InAu14Ni (Amm2) was studied in r2SCAN meta-GGA, where its energy above hull equals 29 meV/atom, its cohesive energy equals 3.44 eV/atom, its states at Fermi level equals 0.33 per eV per atom, its unenhanced Sommerfeld coefficient equals 12.3 mJ/(mol K²), its density equals 17.57 g/cm³ and its formation energy with spin-orbit coupling equals -0.010 eV/atom.
Within r2SCAN meta-GGA, NiFeAs6 (C2/m) is found to have an energy above hull of 0.0 meV/atom, a cohesive energy of 3.52 eV/atom, a states at Fermi level of 0.012 per eV per atom, an unenhanced Sommerfeld coefficient of 0.24 mJ/(mol K²) and a density of 6.69 g/cm³.
Within PET-MAD, harmonic, at constant volume, on a structure that the potential relaxed and DFT didn't, Y2Ca2O5 (Cmcm) is found to have a harmonic heat capacity at 298 K by a learned potential of 186.3 J/(mol K).
Within r2SCAN meta-GGA, AuSb2(s) is found to have a volume change on forming from the elements of -5.36 %, a heat of formation of -17.31 kJ/mol, an energy above competing phases of -17.31 kJ/mol, a Young's modulus of 79.900 GPa, a bulk modulus of 80.9 GPa and a shear modulus of 29.9 GPa.
PtNiSc2Sb2 (P-4m2) was studied in DFT (PBEsol), where its mean linear thermal expansion coefficient at 300 K equals 9.222 10⁻⁶/K, its mean Grüneisen parameter at 300 K equals 1.674, its heat capacity at constant pressure at 300 K equals 142.56 J/(mol K) and its entropy at 298.15 K equals 194.16 J/(mol K).
Within r2SCAN meta-GGA, Rh4GeAs3 (Pm) is found to have an energy above hull of 7 meV/atom, a cohesive energy of 4.85 eV/atom, a states at Fermi level of 0.40 per eV per atom, an unenhanced Sommerfeld coefficient of 7.52 mJ/(mol K²) and a density of 9.53 g/cm³.
Within PET-OMAD-S (machine-learned potential), PbSi3 (Fmm2) is found to have a lowest optical phonon at the zone centre (negative if imaginary) of 74.69 cm⁻¹, a mean linear thermal expansion coefficient at 300 K of 0.673 10⁻⁶/K, a mean Grüneisen parameter at 300 K of 0.083, a heat capacity at constant pressure at 300 K of 87.36 J/(mol K) and an entropy at 298.15 K of 122.80 J/(mol K).
AlScN2 (Pmmm) was studied in r2SCAN meta-GGA, where its lowest optical phonon at the zone centre (negative if imaginary) equals 102.0 cm⁻¹, its mean linear thermal expansion coefficient at 300 K equals 9.396 10⁻⁶/K, its mean Grüneisen parameter at 300 K equals 2.230, its heat capacity at constant pressure at 300 K equals 72.64 J/(mol K) and its entropy at 298.15 K equals 56.56 J/(mol K).
Within r²SCAN+rVV10, non-crystalline Ge15Se8Si21Te56 (remark: a learned potential made the glass) is found to have a vibrational entropy at 300 K of 5.05 k_B per atom and a zero-point energy of 28.3 meV/atom.
VYB4 (P6/mmm) was studied in PET-OMAD-S (machine-learned potential), where its lowest optical phonon at the zone centre (negative if imaginary) equals 205.9 cm⁻¹, its mean linear thermal expansion coefficient at 300 K equals 5.105 10⁻⁶/K, its thermal expansion coefficient across the c axis at 300 K equals 4.733 10⁻⁶/K, its thermal expansion coefficient along the c axis at 300 K equals 5.851 10⁻⁶/K, its mean Grüneisen parameter at 300 K equals 1.095 and its heat capacity at constant pressure at 300 K equals 98.22 J/(mol K).
Within DFT (PBEsol), AuCd-type PtMo is found to have a lowest optical phonon at the zone centre (negative if imaginary) of 97.22 cm⁻¹, a mean linear thermal expansion coefficient at 300 K of 6.522 10⁻⁶/K, a mean Grüneisen parameter at 300 K of 2.234, a heat capacity at constant pressure at 300 K of 48.72 J/(mol K) and an entropy at 298.15 K of 65.26 J/(mol K).
Within r2SCAN meta-GGA, AlAuPd (P-1) is found to have an energy above hull of 69 meV/atom, a cohesive energy of 4.26 eV/atom, a states at Fermi level of 0.27 per eV per atom, an unenhanced Sommerfeld coefficient of 1.95 mJ/(mol K²), a density of 11.81 g/cm³ and a formation energy with spin-orbit coupling of -0.565 eV/atom.
CoFe3 (Cmcm) was studied in r2SCAN meta-GGA, where its energy above hull equals 6 meV/atom, its cohesive energy equals 4.81 eV/atom, its states at Fermi level equals 0.30 per eV per atom, its unenhanced Sommerfeld coefficient equals 2.84 mJ/(mol K²) and its density equals 8.21 g/cm³.
2H-AgFeO2 (P63/mmc) was studied in harmonic phonons (r²SCAN+U, with PBEsol+U's Born charges), where its most imaginary phonon (negative, or 0 if there is none) by r2SCAN+U equals 0 cm⁻¹, its top of the phonon spectrum by r2SCAN+U equals 665 cm⁻¹, its mean phonon frequency by r2SCAN+U equals 306 cm⁻¹, its ratio of the lowest phonon gap's upper edge to its lower (1 if there is no gap) by r2SCAN+U equals 1, its zero-point energy by r2SCAN+U equals 56.9 meV per atom and its vibrational entropy at 298 K by r2SCAN+U equals 92.8 J/(mol K).
Pd4Ni4Pt (I4/mmm) was studied in PBEsol+DMFT, where its electronic heat capacity coefficient γ equals 106.92 mJ/(mol K²).
NbTaK2O6 (R3m) was studied in DFT (PBEsol), where its lowest optical phonon at the zone centre (negative if imaginary) equals 115.7 cm⁻¹, its mean linear thermal expansion coefficient at 300 K equals 2.047 10⁻⁶/K, its mean Grüneisen parameter at 300 K equals 0.369, its heat capacity at constant pressure at 300 K equals 201.7 J/(mol K) and its entropy at 298.15 K equals 212.4 J/(mol K).
Within PBEsol+DMFT, PtNi3Al4 (Im-3m) is found to have an electronic heat capacity coefficient γ of 7.832 mJ/(mol K²).
Within r2SCAN meta-GGA, Sn3La5N (P63/mcm) is found to have an energy above hull of 8 meV/atom, a cohesive energy of 4.86 eV/atom, a states at Fermi level of 0.24 per eV per atom, an unenhanced Sommerfeld coefficient of 5.13 mJ/(mol K²), a density of 6.61 g/cm³ and a formation energy with spin-orbit coupling of -1.065 eV/atom.
Within r2SCAN meta-GGA, AgZn2GaSe4 (Pm) is found to have a vibrational entropy (50 K) of 53.6 J/(mol K), a vibrational entropy (100 K) of 128.0 J/(mol K), a vibrational entropy (200 K) of 240.8 J/(mol K), a vibrational entropy (298 K) of 315.2 J/(mol K), a vibrational entropy (600 K) of 450.4 J/(mol K) and a vibrational entropy (1000 K) of 552.0 J/(mol K).
YNi2Pt3 (P6/mmm) was studied in r2SCAN meta-GGA, where its energy above hull equals 65 meV/atom, its cohesive energy equals 5.72 eV/atom, its states at Fermi level equals 0.83 per eV per atom, its unenhanced Sommerfeld coefficient equals 11.76 mJ/(mol K²), its density equals 13.53 g/cm³ and its formation energy with spin-orbit coupling equals -0.639 eV/atom.
Within r2SCAN meta-GGA, Bi2InTlLi4 (P4/mmm) is found to have an energy above hull of 30 meV/atom, a cohesive energy of 2.33 eV/atom, a states at Fermi level of 0.03 per eV per atom, an unenhanced Sommerfeld coefficient of 0.48 mJ/(mol K²), a density of 7.06 g/cm³ and a formation energy with spin-orbit coupling of -0.392 eV/atom.
Zn2Au4Pa3 (C2/m) was studied in r²SCAN+rVV10, harmonic, at constant volume, where its harmonic heat capacity at 298 K by r2SCAN equals 218.7 J/(mol K).
TiCoCu (I4mm) was studied in PBEsol+DMFT, where its electronic heat capacity coefficient γ equals 13.422 mJ/(mol K²).
Within r2SCAN meta-GGA, GaCuPtCo (F-43m) is found to have an energy above hull of 78 meV/atom, a cohesive energy of 4.56 eV/atom, a states at Fermi level of 0.32 per eV per atom, an unenhanced Sommerfeld coefficient of 3.04 mJ/(mol K²), a density of 12.29 g/cm³ and a formation energy with spin-orbit coupling of -0.264 eV/atom.
Within r2SCAN meta-GGA, Pt2Ni3Y (P6/mmm) is found to have an energy above hull of 57 meV/atom, a cohesive energy of 5.46 eV/atom, a states at Fermi level of 0.67 per eV per atom, an unenhanced Sommerfeld coefficient of 9.42 mJ/(mol K²), a density of 11.82 g/cm³ and a formation energy with spin-orbit coupling of -0.539 eV/atom.
Within PBEsol+DMFT, Au5Ru4 (I4/mmm) is found to have an electronic heat capacity coefficient γ of 28.737 mJ/(mol K²).
Within r²SCAN+rVV10, MnCuSrTe3 (P21/m) is found to have an energy above hull of 74 meV/atom, a cohesive energy of 3.67 eV/atom, a states at Fermi level of 0.58 per eV per atom, an unenhanced Sommerfeld coefficient of 8.16 mJ/(mol K²), a density of 5.95 g/cm³ and a formation energy with spin-orbit coupling of -0.823 eV/atom.
Within r2SCAN meta-GGA, In5CuPu (P4/mmm) is found to have an energy above hull of 9 meV/atom, a cohesive energy of 3.00 eV/atom, a states at Fermi level of 0.66 per eV per atom, an unenhanced Sommerfeld coefficient of 10.85 mJ/(mol K²), a density of 8.99 g/cm³ and a formation energy with spin-orbit coupling of -0.259 eV/atom.
Within r2SCAN meta-GGA, B2 ScCu (Pm-3m) is found to have an isochoric heat capacity (50 K) of 17.4 J/(mol K), an isochoric heat capacity (100 K) of 34.6 J/(mol K), an isochoric heat capacity (200 K) of 45.0 J/(mol K), an isochoric heat capacity (298 K) of 47.6 J/(mol K), an isochoric heat capacity (600 K) of 49.2 J/(mol K) and an isochoric heat capacity (1000 K) of 49.6 J/(mol K).
Within PBEsol+DMFT, PdPtSi2 (P4/mmm) is found to have an electronic heat capacity coefficient γ of 3.332 mJ/(mol K²).
Within r2SCAN meta-GGA, OsDy2B6 (Pbam) (remark: 4f levels left out) is found to have an energy above hull of 0.0 meV/atom, a states at Fermi level of 0.07 per eV per atom, an unenhanced Sommerfeld coefficient of 1.44 mJ/(mol K²), a density of 10.03 g/cm³ and a formation energy with spin-orbit coupling of -0.731 eV/atom.
Within PBEsol+DMFT, Ag2Ti2ScIn (I4mm) is found to have an electronic heat capacity coefficient γ of 34.218 mJ/(mol K²).